Computed values

Calculations on rhombohedral PaInMg2O6 (space group R3) with r2SCAN shifted to the HSE06 gap yield a long-wavelength limit of the optical refractive index n∞ of 1.92, a high-frequency dielectric constant of 3.69, a refractive index at 589 nm of 1.95, a zero-frequency electronic birefringence Δn(0) of 0.013, a refractive-index anisotropy at 589 nm of 0.013 and an Abbe number of 41.
Calculations on C12H9BrN2 (space group P-1) with r2SCAN+rVV10 shifted to the HSE06 gap yield a long-wavelength limit of the optical refractive index n∞ of 2.07, a high-frequency dielectric constant of 4.29, a refractive index at 589 nm of 2.76, a zero-frequency electronic birefringence Δn(0) of 0.881, a refractive-index anisotropy at 589 nm of 1.948 and an optical absorption edge at 1 μm⁻¹ (direct transitions only) of 2.07 eV.
Calculations on monoclinic RuTe8Cl2 (space group C2/c) with r2SCAN+rVV10 shifted to the HSE06 gap yield a long-wavelength limit of the optical refractive index n∞ of 3.62, a high-frequency dielectric constant of 13.1, a refractive index at 589 nm of 4.41, a zero-frequency electronic birefringence Δn(0) of 0.367, a refractive-index anisotropy at 589 nm of 1.168 and an optical absorption edge at 1 μm⁻¹ (direct transitions only) of 1.20 eV.
With r2SCAN+U shifted to the HSE06 gap, we obtain for orthorhombic MnCs2SiO4 (space group Cmc2_1) a long-wavelength limit of the optical refractive index n∞ of 1.70, a high-frequency dielectric constant of 2.88, a refractive index at 589 nm of 1.72, a zero-frequency electronic birefringence Δn(0) of 0.010, a refractive-index anisotropy at 589 nm of 0.010 and an Abbe number of 45.
Calculations on tetragonal Zn2TbPN4 (space group I-42m) with r2SCAN shifted to the HSE06 gap yield a long-wavelength limit of the optical refractive index n∞ of 2.35, a high-frequency dielectric constant of 5.52, a refractive index at 589 nm of 2.42, a zero-frequency electronic birefringence Δn(0) of 0.097, a refractive-index anisotropy at 589 nm of 0.105 and an Abbe number of 25.
Calculations on RbNaTcCl6 (space group P-31c) with r2SCAN+rVV10 shifted to the HSE06 gap yield a long-wavelength limit of the optical refractive index n∞ of 1.75, a high-frequency dielectric constant of 3.08, a refractive index at 589 nm of 1.81, a zero-frequency electronic birefringence Δn(0) of 0.005, a refractive-index anisotropy at 589 nm of 0.008 and an Abbe number of 18.
Calculations on triclinic VSnMg2O6 (space group P1) with r2SCAN+U shifted to the HSE06 gap yield a long-wavelength limit of the optical refractive index n∞ of 2.02, a high-frequency dielectric constant of 4.08, a refractive index at 589 nm of 2.09, a zero-frequency electronic birefringence Δn(0) of 0.091, a refractive-index anisotropy at 589 nm of 0.100 and an Abbe number of 17.
Calculations on rhombohedral ZrHTeCl (space group R3m) with r2SCAN+rVV10 shifted to the HSE06 gap yield a long-wavelength limit of the optical refractive index n∞ of 2.92, a high-frequency dielectric constant of 8.53, a refractive index at 589 nm of 3.42, a zero-frequency electronic birefringence Δn(0) of 0.409, a refractive-index anisotropy at 589 nm of 0.784 and an optical absorption edge at 1 μm⁻¹ (direct transitions only) of 2.49 eV.
With r2SCAN+rVV10 shifted to the HSE06 gap, we obtain for triclinic ReH7C2O5 (space group P-1) a long-wavelength limit of the optical refractive index n∞ of 1.85, a high-frequency dielectric constant of 3.42, a refractive index at 589 nm of 1.89, a zero-frequency electronic birefringence Δn(0) of 0.208, a refractive-index anisotropy at 589 nm of 0.229 and an Abbe number of 27.
Calculations on orthorhombic InEuBr3 (space group Cmcm) with r2SCAN+rVV10 shifted to the HSE06 gap yield a long-wavelength limit of the optical refractive index n∞ of 1.96, a high-frequency dielectric constant of 3.85, a refractive index at 589 nm of 2.04, a zero-frequency electronic birefringence Δn(0) of 0.048, a refractive-index anisotropy at 589 nm of 0.069 and an optical absorption edge at 1 μm⁻¹ (direct transitions only) of 2.68 eV.
Calculations on triclinic LiGaPO4F (space group P-1) with r2SCAN shifted to the HSE06 gap yield a long-wavelength limit of the optical refractive index n∞ of 1.61, a high-frequency dielectric constant of 2.59, a refractive index at 589 nm of 1.62, a zero-frequency electronic birefringence Δn(0) of 0.026, a refractive-index anisotropy at 589 nm of 0.027 and an Abbe number of 83.
Calculations on cubic Hf6CoBr15 (space group Im-3m) with r2SCAN+rVV10 shifted to the HSE06 gap yield a long-wavelength limit of the optical refractive index n∞ of 2.40, a high-frequency dielectric constant of 5.77, a refractive index at 589 nm of 2.84, an optical absorption edge at 1 μm⁻¹ (direct transitions only) of 1.94 eV, a calculated E_onset − Eg of 0.00 eV and an optical absorption edge at 10 μm⁻¹ (direct transitions only) of 2.26 eV.
Calculations on monoclinic CeCN2Br (space group P2_1/m) with r2SCAN shifted to the HSE06 gap yield a long-wavelength limit of the optical refractive index n∞ of 1.99, a high-frequency dielectric constant of 3.96, a refractive index at 589 nm of 2.02, a zero-frequency electronic birefringence Δn(0) of 0.343, a refractive-index anisotropy at 589 nm of 0.364 and an Abbe number of 44.
With r2SCAN shifted to the HSE06 gap, we obtain for triclinic Ti6Bi7YO24 (space group P1) a long-wavelength limit of the optical refractive index n∞ of 2.34, a high-frequency dielectric constant of 5.46, a refractive index at 589 nm of 2.42, a zero-frequency electronic birefringence Δn(0) of 0.049, a refractive-index anisotropy at 589 nm of 0.058 and an Abbe number of 23.
Calculations on triclinic LaB2O4Br (space group P-1) with r2SCAN shifted to the HSE06 gap yield a long-wavelength limit of the optical refractive index n∞ of 1.80, a high-frequency dielectric constant of 3.25, a refractive index at 589 nm of 1.83, a zero-frequency electronic birefringence Δn(0) of 0.031, a refractive-index anisotropy at 589 nm of 0.031 and an Abbe number of 49.
With r2SCAN+rVV10 shifted to the HSE06 gap, we obtain for orthorhombic BaAgCs2Cl5 (space group Cmc2_1) a long-wavelength limit of the optical refractive index n∞ of 1.69, a high-frequency dielectric constant of 2.84, a refractive index at 589 nm of 1.71, a zero-frequency electronic birefringence Δn(0) of 0.026, a refractive-index anisotropy at 589 nm of 0.030 and an Abbe number of 42.
Calculations on RbLiZrTe3 (space group P21/m) with r2SCAN+rVV10 shifted to the HSE06 gap yield a long-wavelength limit of the optical refractive index n∞ of 2.88, a high-frequency dielectric constant of 8.31, a refractive index at 589 nm of 3.52, a zero-frequency electronic birefringence Δn(0) of 0.584, a refractive-index anisotropy at 589 nm of 0.957 and an optical absorption edge at 1 μm⁻¹ (direct transitions only) of 1.13 eV.
With r2SCAN shifted to the HSE06 gap, we obtain for K4Pb3O8 (space group R-3m) a long-wavelength limit of the optical refractive index n∞ of 1.99, a high-frequency dielectric constant of 3.97, a refractive index at 589 nm of 2.16, a zero-frequency electronic birefringence Δn(0) of 0.113, a refractive-index anisotropy at 589 nm of 0.179 and an optical absorption edge at 1 μm⁻¹ (direct transitions only) of 1.98 eV.
With r2SCAN shifted to the HSE06 gap, we obtain for rhombohedral Cu3Na2CsAs2 (space group R-3m) a long-wavelength limit of the optical refractive index n∞ of 2.99, a high-frequency dielectric constant of 8.91, a refractive index at 589 nm of 4.36, a zero-frequency electronic birefringence Δn(0) of 0.386, a refractive-index anisotropy at 589 nm of 1.644 and an optical absorption edge at 1 μm⁻¹ (direct transitions only) of 1.12 eV.
With r2SCAN shifted to the HSE06 gap, we obtain for tetragonal Bi2LaO4Br (space group P4/mmm) a long-wavelength limit of the optical refractive index n∞ of 2.28, a high-frequency dielectric constant of 5.20, a refractive index at 589 nm of 2.38, a zero-frequency electronic birefringence Δn(0) of 0.142, a refractive-index anisotropy at 589 nm of 0.163 and an optical absorption edge at 1 μm⁻¹ (direct transitions only) of 3.12 eV.
With r2SCAN+rVV10 shifted to the HSE06 gap, we obtain for triclinic C16H15N5O (space group P-1) a long-wavelength limit of the optical refractive index n∞ of 1.79, a high-frequency dielectric constant of 3.19, a refractive index at 589 nm of 1.83, a zero-frequency electronic birefringence Δn(0) of 0.355, a refractive-index anisotropy at 589 nm of 0.403 and an Abbe number of 22.
Calculations on monoclinic ZrTl2Br4Cl2 (space group C2/m) with r2SCAN+rVV10 shifted to the HSE06 gap yield a long-wavelength limit of the optical refractive index n∞ of 2.11, a high-frequency dielectric constant of 4.46, a refractive index at 589 nm of 2.20, a zero-frequency electronic birefringence Δn(0) of 0.048, a refractive-index anisotropy at 589 nm of 0.061 and an Abbe number of 17.
With r2SCAN shifted to the HSE06 gap + spin-orbit coupling, we obtain for rhombohedral PbK3Rb3Br8 (space group R-3m) a long-wavelength limit of the optical refractive index n∞ of 1.70, a high-frequency dielectric constant of 2.89, a refractive index at 589 nm of 1.75, a zero-frequency electronic birefringence Δn(0) of 0.002, a refractive-index anisotropy at 589 nm of 0.002 and an Abbe number of 20.
Calculations on tetragonal Cd2KRb2Cl7 (space group I4/mmm) with r2SCAN+rVV10 shifted to the HSE06 gap yield a long-wavelength limit of the optical refractive index n∞ of 1.69, a high-frequency dielectric constant of 2.87, a refractive index at 589 nm of 1.72, a zero-frequency electronic birefringence Δn(0) of 0.004, a refractive-index anisotropy at 589 nm of 0.004 and an Abbe number of 36.